DFT results

Calculations on Pb(111) on NbO(110) (niobium monoxide structure) with r2SCAN+rVV10 yield a work of separation (WoS) of 1.79 J/m^2, a work of adhesion (lesser of the work of separation and twice the metal surface energy) of 0.93 J/m^2, an equilibrium wetting angle θ$_{eq}$ of 0 degrees and a separation between the metal and substrate slabs of 2.12 angstrom. With r2SCAN+rVV10, we obtain for F-43m GaSb(100) on Pm-3m PbTiO3(100) a work of interfacial separation of 0.745 J/m^2, a shortest interfacial contact distance of 1.99 angstrom and an interfacial dipole shift of 0.683 eV. With r2SCAN+rVV10, we obtain for a film of AlP(111)A on RbHoS$_{2}$(0001) a work of interfacial separation of 0.30 J/m^2, a shortest interfacial contact distance of 3.50 angstrom and an interfacial dipole shift of 1.72 eV. Calculations on a film of ScPt(110) on NiF$_{2}$(110) with r2SCAN+rVV10 (remark: this method failed a lab check: work of separation) yield a work of interfacial separation of 1.49 J/m^2. Calculations on a film of RbO(001) on CaZrO$_{3}$(001) with r2SCAN+rVV10 yield a work of interfacial separation of 0.256 J/m^2, a shortest interfacial contact distance of 3.14 angstrom and an interfacial dipole shift of -0.442 eV. With r2SCAN+rVV10, we obtain for a film of K$_{2}$S(111) on CaSnF$_{6}$(01-12) a work of interfacial separation of 0.13 J/m^2, a shortest interfacial contact distance of 2.58 angstrom and an interfacial dipole shift of -0.67 eV. With r2SCAN+rVV10, we obtain for Al(111) on a HfSiO$_{4}$(100) substrate (remark: this method failed its lab check) a work of separation (WoS) of 0.85 J/m^2, a work of adhesion (lesser of the work of separation and twice the metal surface energy) of 0.85 J/m^2 and an equilibrium wetting angle θ$_{eq}$ of 100 degrees. Calculations on a film of TiSi$_{2}$(021) [Cmcm] on rhombohedral LaAlO$_{3}$(11-20) with r2SCAN+rVV10 (remark: this method failed a lab check: work of separation) yield a work of interfacial separation of 1.35 J/m^2. Calculations on a film of cubic GeTe(100) on AlN(10-10) with r2SCAN+rVV10 yield a work of interfacial separation of 1.10 J/m^2, a shortest interfacial contact distance of 2.01 angstrom and an interfacial dipole shift of 0.687 eV. With r2SCAN+rVV10, we obtain for CuAu(101) on a LaAlO$_{3}$(10−10) substrate (remark: this method failed a lab check: a work of adhesion's change between two substrates) a work of separation (WoS) of 0.81 J/m^2, a work of adhesion (lesser of the work of separation and twice the metal surface energy) of 0.81 J/m^2 and an equilibrium wetting angle θ$_{eq}$ of 115 degrees. Calculations on a film of AlInN$_{2}$(100) [wurtzite (11-20)] on TiO$_{2}$(101) [I4$_{1}$/amd] with r2SCAN+rVV10 yield a work of interfacial separation of 1.63 J/m^2, a shortest interfacial contact distance of 1.75 angstrom and an interfacial dipole shift of 0.577 eV. Calculations on a film of Nb(110) on LaOS(110) with r2SCAN+rVV10 (remark: this method failed a lab check: work of separation) yield a work of interfacial separation of 2.21 J/m^2. Calculations on a film of NiMnSb(111) on CoSi$_{2}$(111) with r2SCAN+rVV10 yield a work of interfacial separation of 2.93 J/m^2, a shortest interfacial contact distance of 2.31 angstrom and a Φ(film) − Φ(substrate) of -1.80 eV. With r2SCAN+rVV10, we obtain for Cmcm TiSi2(021) on F-43m AlSb(110) (remark: this method failed a lab check: work of separation) a work of interfacial separation of 1.16 J/m^2. With r2SCAN+rVV10, we obtain for a film of GaP(111)B on GaAs(111)A, lattice match 3 a work of separation (WoS) of 2.66 J/m^2, a shortest interfacial contact distance of 2.36 angstrom and a potential step due to the interface dipole of 0.53 eV. With r2SCAN+rVV10, we obtain for a film of LuPO$_{4}$(110) on Cu$_{2}$MgSiS$_{4}$(110) a work of interfacial separation of 0.892 J/m^2, a shortest interfacial contact distance of 1.97 angstrom and an interfacial dipole shift of -0.325 eV. Calculations on a film of ZrRu(110) on BP(110) with r2SCAN+rVV10 (remark: this method failed a lab check: work of separation) yield a work of interfacial separation of 3.74 J/m^2. Calculations on a film of TiH$_{2}$(112) on Pd$_{13}$Te$_{3}$(100) with r2SCAN+rVV10 yield a work of interfacial separation of 2.88 J/m^2, a shortest interfacial contact distance of 2.09 angstrom and a Φ(film) − Φ(substrate) of -1.46 eV. Calculations on a film of Co$_{2}$FeAl(111) on trigonal La$_{2}$O$_{3}$(01-11), lattice match 2 with r2SCAN+rVV10 (remark: this method failed a lab check: work of separation) yield a work of interfacial separation of 1.64 J/m^2. Calculations on a film of Ge(110) on MgTe$_{2}$(110) with r2SCAN+rVV10 yield a work of interfacial separation of 1.20 J/m^2, a shortest interfacial contact distance of 2.63 angstrom and an interfacial dipole shift of 0.515 eV. Calculations on Ag(111) on a MgF$_{2}$(100) substrate with r2SCAN+rVV10 (remark: this method failed a lab check: a work of adhesion's change between two substrates) yield a work of separation (WoS) of 0.330 J/m^2, a work of adhesion (lesser of the work of separation and twice the metal surface energy) of 0.335 J/m^2 and an equilibrium wetting angle θ$_{eq}$ of 137 degrees. Calculations on a film of Ti$_{2}$InN(0001) on ZrMo$_{2}$(111) with r2SCAN+rVV10 yield a work of interfacial separation of 5.69 J/m^2, a shortest interfacial contact distance of 2.77 angstrom and a Φ(film) − Φ(substrate) of 0.16 eV. Calculations on a film of LiC(101) on CuInSe$_{2}$(110) with r2SCAN+rVV10 yield a work of interfacial separation of 0.422 J/m^2, a shortest interfacial contact distance of 1.91 angstrom and an interfacial dipole shift of -1.88 eV. With r2SCAN+rVV10, we obtain for a film of BeO(0001)A on MgO$_{2}$H$_{2}$(0001) a work of interfacial separation of 0.708 J/m^2, a shortest interfacial contact distance of 1.72 angstrom and an interfacial dipole shift of 2.53 eV. With r2SCAN+rVV10, we obtain for a film of PdCoO$_{2}$(0001) on Mo$_{2}$N(101) a work of interfacial separation of 5.46 J/m^2, a shortest interfacial contact distance of 2.39 angstrom and a Φ(film) − Φ(substrate) of 0.708 eV. Calculations on a film of BaAgSb(11-20) on RuAs$_{2}$(101) with r2SCAN+rVV10 yield a work of interfacial separation of 1.66 J/m^2, a shortest interfacial contact distance of 2.53 angstrom and an interfacial dipole shift of -1.50 eV. With r2SCAN+rVV10, we obtain for Sb(0001) on a brookite-type TiO$_{2}$(001) substrate (remark: this method failed a lab check: a work of adhesion's change between two substrates) a work of separation (WoS) of 0.29 J/m^2, a work of adhesion (lesser of the work of separation and twice the metal surface energy) of 0.29 J/m^2 and an equilibrium wetting angle θ$_{eq}$ of 91 degrees. Calculations on P213 RuSi(100) on R-3m AgInO2(01-12) with r2SCAN+rVV10 yield a work of interfacial separation of 1.95 J/m^2, a shortest interfacial contact distance of 1.69 angstrom and an interfacial dipole shift of 0.0388 eV. Calculations on a film of MgH$_{2}$(100) on CaF$_{2}$(110) with r2SCAN+rVV10 yield a work of interfacial separation of 0.58 J/m^2, a shortest interfacial contact distance of 1.98 angstrom and an interfacial dipole shift of 2.45 eV. Calculations on a film of Mo$_{5}$Si$_{3}$(101) on rhombohedral GeTe(11-20) with r2SCAN+rVV10 (remark: this method failed a lab check: work of separation) yield a work of interfacial separation of 2.19 J/m^2. Calculations on a film of VB$_{2}$(10-11) on ZnSb(001) with r2SCAN+rVV10 (remark: this method failed a lab check: work of separation) yield a work of interfacial separation of 1.33 J/m^2. With r2SCAN+rVV10, we obtain for a film of InTe(111) on CaZn$_{2}$P$_{2}$(10-11) (remark: this method failed a lab check: work of separation) a work of interfacial separation of 0.49 J/m^2.